Calculated properties

sodium manganese fluoride (Na₂MnF₅) [P2₁/c, monoclinic] by r2SCAN+U => energy above hull 0.0 meV/atom, density 3.17 g/cm³
potassium hafnium fluoride (K₂HfF₆) [C2/c, monoclinic] by r2SCAN => volume 14.2 Å³/atom
vanadium niobium tungsten carbide (VNbWC₃) [I4mm, tetragonal], +1.5% uniaxial strain along [100] by r2SCAN (remark: without LO-TO splitting) => top optical phonon 755 cm-1
intermetallic RhCuZn₂ [Fm3̄m, cubic] by r2SCAN => absorption of a small sphere in water (400 to 700 nm) 27 μm²/μm³, absorption of a small sphere in water (700 to 1350 nm) 5.7 μm²/μm³
zirconium lead telluride (ZrPbTe) [P4/nmm, tetragonal] by PBEsol => density 9.441 g/cm³, mean distance to the nearest neighbour 2.997 Å, lattice constant a 4.148 Å, lattice constant c 8.711 Å, mean distance from the Pb site to its 8 nearest neighbours 3.039 Å
C₁₃H₁₄Cl₂CoN₂ [Imm2, orthorhombic] by r2SCAN+rVV10 => nearest neighbours (N–H) 1.02 Å, nearest neighbours (H–C) 1.08 Å, nearest neighbours (C–C) 1.39 Å, nearest neighbours (N–Co) 2.04 Å, nearest neighbours (Co–Cl) 2.25 Å
BiAsTeSe₂ [R3m, rhombohedral], at 300 K by r2SCAN+rVV10 => lattice thermal conductivity 1.4 W/(m K), isotopically pure lattice thermal conductivity 1.4 W/(m K), lattice thermal conductivity in 100 nm grains 1.1 W/(m K), lattice thermal diffusivity 0.98 mm²/s, isochoric heat capacity 1.46 MJ/(m³ K), heat capacity weighted anharmonic linewidth percent of frequency 5.7
Ga₄SnSb₂Se [I4̄2m, tetragonal], electrons as charge carriers by r2SCAN+SOC (remark: The undoped crystal's own electrons and holes change the coefficient by 10 μV/K or more up to 10¹⁸ per cm³ at 600 K and up to 10¹⁹ at 900 K, and the second set's often at heavier doping and lower temperature too. Those values hang on the gap, and on giving electrons and holes the same relaxation time. r2SCAN usually makes a gap too narrow. HSE06 gives these bands a gap of 0.59 eV) => highest power factor over relaxation time (with a coefficient of at least 100 microvolt per K, 300 K) 3.6 ×10¹⁰ W/(m K² s), highest power factor over relaxation time (with a coefficient of at least 100 microvolt per K, 600 K) 13 ×10¹⁰ W/(m K² s), highest power factor over relaxation time (with a coefficient of at least 100 microvolt per K, 900 K) 33 ×10¹⁰ W/(m K² s)
barium titanium oxide (Ba₂Ti₃O₈) [C2/m, monoclinic] by r2SCAN => energy above hull 77 meV/atom, cohesive energy 6.47 eV/atom, density 4.83 g/cm³; vs experiment: Ba2Ti3O8 (phase not stated): density = 5.91 g/cm³
Mg0.125Zn0.875O/Mg0.375Zn0.625O on Mg0.375Zn0.625O(0001) by HSE06+SOC (remark: this method failed a lab check: barrier for holes) => hole barrier from the first layer into the second 0.235 eV
intermetallic Cu₂Au₂Ag [C2/c, monoclinic], +1.5% biaxial strain in the (001) plane by HSE03 => density of states within about 0.2 eV of the Fermi level 0.245 states/eV per atom, energy relative to the unstrained cell 3.190 meV/atom, mean in-plane stress, positive in tension 2.196 GPa
intermetallic In₃Ga₉Al₂ [Immm, orthorhombic] by r2SCAN => plasma frequency 6.74 eV, rms Fermi velocity 10.1 ×10⁵ m/s, resistivity times mean free path 11.8 ×10⁻¹⁶ Ω m², lowest plasma frequency 6.03 eV, highest plasma frequency 7.64 eV, resistivity times mean free path along best axis 9.57 ×10⁻¹⁶ Ω m²